Calculated properties

Crystal & Space group & Functional & Formation energy [eV/atom] & experiment \\
\hline
CoMnP & #216 & r2SCAN meta-GGA & -0.4 & - \\
K2SiAs2 & #72 & HSE06 hybrid DFT & -0.5 & - \\
AlCoY2O6 & #148 & r2SCAN+U & -3.1 & - \\
Li5Sc3 & P4/mmm & r2SCAN meta-GGA & 0.1 & - \\
ordered MgTe0.75Se0.25 & #215 & PET-OMat-S+D3(BJ) (machine-learned potential) & -0.9 & - \\
Mo2Ti & #139 & r2SCAN meta-GGA & -0.2 & - \\
ScCs3F6 & #14 & r2SCAN meta-GGA & -3.5 & - \\
NaFeCoAs2 & Pmmn & r2SCAN meta-GGA & -0.3 & - \\
Ga2PtLi2 & #166 & r2SCAN meta-GGA & -0.7 & - \\
Al2Ga4O9 & #12 & r2SCAN meta-GGA & -2.5 & - \\
Be2CaNaF7 & #2 & r2SCAN0 & -3.7 & - \\
Fe2DySi2 & #139 & r2SCAN meta-GGA & -0.6 & - \\
CdSeO3 & R-3c & MACE-MPA-0 (machine-learned potential) & -0.7 & CdSeO3 (phase not stated): formation enthalpy = -137.5 kcal/mol (298 K) \\
Na2BeH4 & Fddd & r2SCAN meta-GGA & -0.3 & - \\
Tl2PdSiS4 & I4/mcm & r2SCAN+rVV10 & -0.6 & - \\
NiEr2BaO5 & #71 & r2SCAN+U & -3.2 & - \\
Mg2NBr & #33 & DFT (PBE) & -0.9 & - \\
ZrTaCu2 & P-6m2 & PET-OMAD-S (machine-learned potential) & 0.2 & - \\
CoYN2 & #123 & r2SCAN meta-GGA & -0.8 & - \\
InCsSbBr7 & #8 & r2SCAN+rVV10 & -1.1 & - \\
NaNbSi2O7·3H2O & #1 & r2SCAN meta-GGA & -2.0 & - \\
TlNaF4 & #141 & optB86b-vdW & -2.2 & - \\
In2Zn4Ni9Ca3 & #65 & r2SCAN meta-GGA & -0.2 & - \\
HfEuO3 & #167 & r2SCAN meta-GGA & -3.6 & - \\
Be2ZnN2 & #164 & HSE06 hybrid DFT & -0.7 & - \\
SnS2 & #227 & PBE+D3 & -0.5 & SnS2 (P-3m1): formation enthalpy = -153.55 kJ/mol, or -0.53049 eV/atom (298 K) \\
Ca3Pd & Cmcm & DFT (PBEsol) & -0.4 & - \\
Na3ICl2 & #63 & DFT (PBE) & -1.6 & - \\
Li3Si & #166 & DFT (PBE) & -0.2 & - \\
Os4NdSb12 & #204 & r2SCAN meta-GGA & -0.2 & - \\
ZrBr & #129 & r2SCAN+rVV10 & -0.9 & - \\
LiPS2 & #9 & r2SCAN meta-GGA & -0.7 & - \\